| compound | space group | system | theory | cleavage energy [J/m2] |
|---|---|---|---|---|
| Hf₂Zr₂SnS₁₀ (hafnium zirconium tin sulfide) | C2/m, #12 | two-dimensional (2D) nanosheet, 2 monolayers | r2SCAN+D3(BJ) | 0.4 |
| VSe₂H | R3m, #160 | two-dimensional (2D) nanosheet, layer count 1 | r2SCAN+D3(BJ) | 0.5 |
| AgCrO₃F | C2/m, #12 | two-dimensional (2D) nanosheet, 2 monolayers | HSE06+D3 | 0.4 |
| Pt₂SSe₃ | P2₁/m, #11 | two-dimensional (2D) nanosheet, layer count 1 | rVV10 | 0.5 |
| BiAsSe₃ | R3m, #160 | two-dimensional (2D) nanosheet, 2 monolayers | r2SCAN+rVV10 | 0.3 |
| TiMnS₄ (titanium manganese sulfide) | P2/m, #10 | two-dimensional (2D) nanosheet, 2 monolayers | r2SCAN+rVV10 | 0.3 |
| 1T-tantalum disulphide | P3̄m1, #164 | two-dimensional (2D) nanosheet, 2 monolayers | r2SCAN+D3(BJ) | 0.5 |
| Y₂OBr₂ | C2/m, #12 | two-dimensional (2D) nanosheet, 2 monolayers | r2SCAN+D3(BJ) | 0.2 |
| In₂Sb₄Te₉ | Cm, #8 | two-dimensional (2D) nanosheet, layer count 1 | HSE06+D3 | 0.2 |